Calculated properties

Compound; Symmetry; Method; Result
cubic BaAu₄Sn₁₂; Im3̄; r²SCAN; "partial DOS of Ba 5d states at E_F per eV and Ba atom 0.17; partial DOS of Au 5d states at E_F per eV and Au atom 0.029; partial DOS of Sn 5s states at E_F per eV and Sn atom 0.029; partial DOS of Sn 5p states at E_F per eV and Sn atom 0.38"
rhombohedral Ca₃Ag₃Au; R3̄; r²SCAN; "partial DOS of Ca 3d states at E_F per eV and Ca atom 0.36; partial DOS of Ag 4d states at E_F per eV and Ag atom 0.022; partial DOS of Au 5d states at E_F per eV and Au atom 0.039"
cubic Sc₄FeGa₁₂; Im3̄m; r²SCAN; "partial DOS of Sc 3d states at E_F per eV and Sc atom 0.38; partial DOS of Fe 3d states at E_F per eV and Fe atom 1.06; partial DOS of Ga 4s states at E_F per eV and Ga atom 0.055; partial DOS of Ga 4p states at E_F per eV and Ga atom 0.16"
tetragonal ordered LaCu₂Sn₀.₅Ge₁.₅; P4̄m2; r²SCAN; partial DOS of Ge 4p states at E_F per eV and Ge atom 0.40
rhombohedral AuSn₂Te; R3m; r²SCAN+rVV10; "partial DOS of Au 5d states at E_F per eV and Au atom 0.062; partial DOS of Sn 5s states at E_F per eV and Sn atom 0.072; partial DOS of Sn 5p states at E_F per eV and Sn atom 0.45; partial DOS of Te 5s states at E_F per eV and Te atom 0.033; partial DOS of Te 5p states at E_F per eV and Te atom 0.27"
cubic Nb₃NiAl₂N; Fd3̄m; r²SCAN; "partial DOS of Nb 4d states at E_F per eV and Nb atom 0.72; partial DOS of Ni 3d states at E_F per eV and Ni atom 0.69; partial DOS of Al 3p states at E_F per eV and Al atom 0.13; partial DOS of N 2p states at E_F per eV and N atom 0.15"
tetragonal La₂Zn₇Ga; P4̄m2; r²SCAN; "partial DOS of La 5d states at E_F per eV and La atom 1.37; partial DOS of La 4f states at E_F per eV and La atom 0.10; partial DOS of Zn 3d states at E_F per eV and Zn atom 0.012; partial DOS of Ga 4s states at E_F per eV and Ga atom 0.025; partial DOS of Ga 4p states at E_F per eV and Ga atom 0.39"
orthorhombic CrZn₃; Cmcm; r²SCAN; "partial DOS of Cr 3d states at E_F per eV and Cr atom 0.62; partial DOS of Zn 3d states at E_F per eV and Zn atom 0.009"
tetragonal Sc₂Rh₄Pt₂B; I4/mmm; r²SCAN; "partial DOS of Sc 3d states at E_F per eV and Sc atom 0.17; partial DOS of Rh 4d states at E_F per eV and Rh atom 1.05; partial DOS of Pt 5d states at E_F per eV and Pt atom 0.63; partial DOS of B 2p states at E_F per eV and B atom 0.10"
tetragonal Ca₂Ni₃PtSi₄; P4̄m2; r²SCAN; "partial DOS of Ca 3d states at E_F per eV and Ca atom 0.34; partial DOS of Ni 3d states at E_F per eV and Ni atom 0.52; partial DOS of Pt 5d states at E_F per eV and Pt atom 0.41; partial DOS of Si 3p states at E_F per eV and Si atom 0.38"
orthorhombic La₄Pt₃Au; Pmm2; r²SCAN; "partial DOS of La 5d states at E_F per eV and La atom 0.99; partial DOS of La 4f states at E_F per eV and La atom 0.10; partial DOS of Pt 5d states at E_F per eV and Pt atom 0.12; partial DOS of Au 5d states at E_F per eV and Au atom 0.054"
cubic NaBa₂OsO₆; Fm3̄m; r²SCAN; "partial DOS of Ba 5d states at E_F per eV and Ba atom 0.10; partial DOS of Os 5d states at E_F per eV and Os atom 1.71; partial DOS of O 2p states at E_F per eV and O atom 0.29"
orthorhombic CrNiPt₃; Cmcm; r²SCAN; "partial DOS of Cr 3d states at E_F per eV and Cr atom 0.91; partial DOS of Ni 3d states at E_F per eV and Ni atom 1.26; partial DOS of Pt 5d states at E_F per eV and Pt atom 0.55"
orthorhombic Zr₄ZnC₂; Cmcm; r²SCAN; "partial DOS of Zr 4d states at E_F per eV and Zr atom 0.66; partial DOS of Zn 3d states at E_F per eV and Zn atom 0.026; partial DOS of C 2p states at E_F per eV and C atom 0.10"
hexagonal NbPtGa; P6̄m2; r²SCAN; "partial DOS of Nb 4d states at E_F per eV and Nb atom 0.79; partial DOS of Pt 5d states at E_F per eV and Pt atom 0.42; partial DOS of Ga 4s states at E_F per eV and Ga atom 0.062; partial DOS of Ga 4p states at E_F per eV and Ga atom 0.23"